Calculated properties

At the r²SCAN with HSE06 band edges level, ZrO2 covered by crystalline AlMo, interfacial oxygen 4.5 nm⁻² (remark: a learned potential made the glass; doubtful) shows an EF − Ev at the interface of 4.115 eV. At the r²SCAN with HSE06 band edges level, ZrO2 covered by crystalline HfNbC2, interfacial oxygen 4.5 nm⁻² (remark: a learned potential made the glass; doubtful) shows an EF − Ev at the interface of 4.168 eV. According to r²SCAN with hybrid band edges, an Y0.9Ca0.1O1.45/GaN stack (remark: a learned potential made the glass) has a valence band discontinuity (barrier for holes) of 0.98 eV. At the r²SCAN with hybrid band edges level, amorphous Dy0.9Ta0.1O0.97N0.42 on GaN (remark: a learned potential made the glass; 4f levels left out) shows a valence band discontinuity (barrier for holes) of -0.435 eV. According to r²SCAN with hybrid band edges, a Ta0.8Nd0.2O2.3/GaN stack (remark: a learned potential made the glass; 4f levels left out) has a valence band discontinuity (barrier for holes) of 0.956 eV. At the r²SCAN with HSE06 band edges level, SiO2 covered by Zr3Ag (remark: a learned potential made the glass; doubtful) shows an EF − Ev at the interface of 5.455 eV.